{"compound": "Zn3BeTe4", "space_group": "I-42m", "system": "at 300 K", "method": "r2SCAN+rVV10", "frequency at 50% cumulative lattice thermal conductivity [cm⁻¹]": 33, "frequency at 90% cumulative lattice thermal conductivity [cm⁻¹]": 77}
{"compound": "Co1 Ge4 Pd1 Ru2", "space_group": "Pm", "method": "PET-OMat-S (machine-learned potential)", "lowest zone-center optical phonon frequency (negative if imaginary) [cm⁻¹]": 91.99}
{"compound": "Cs2MnSe3", "space_group": "Cmcm", "method": "r2SCAN+rVV10", "Mn magnetic moment [μ_B]": 3.21}
{"compound": "trisodium arsenide", "space_group": "Fm-3m", "method": "r2SCAN meta-GGA", "electron occupation of the 4s subshell per arsenic atom": 1.8, "centroid of the occupied As 4s PDOS (E_VBM = 0) [eV]": -9.08, "electron occupation of the 4p subshell per arsenic atom": 4.8, "centroid of the occupied As 4p PDOS (E_VBM = 0) [eV]": -0.96}
{"compound": "ordered ZnS0.5Se0.5", "space_group": "P3m1", "system": "+1% biaxial strain in the (0001) plane", "method": "r2SCAN meta-GGA", "V/N [A^3/atom]": 21.4}
{"compound": "InSb-IV", "space_group": "Cmcm", "measured": "InSb (F-43m): bulk modulus = 46.2 GPa", "method": "r2SCAN+rVV10", "K0 [GPa]": 43}
{"compound": "Bi1 Ca2 O6 Y1", "space_group": "R-3", "method": "r2SCAN meta-GGA", "energy separation ΔE to the next valence band [eV]": 0.00}
{"compound": "Bi2 Hf1 Na1 Ta4 Ti2", "space_group": "P4/mmm", "method": "r2SCAN meta-GGA", "V/N [A^3/atom]": 20.9}